Calculated properties

La$_2$Rh$_2$Zn$_{15}$ (C2/m), (001) surface / r2SCAN meta-GGA / adsorption energy of intact H$_2$ (r²SCAN): -0.16 eV
ScTa$_2$C$_3$ (Immm), (010) surface / r2SCAN meta-GGA / adsorption energy of intact H$_2$ (r²SCAN): -0.16 eV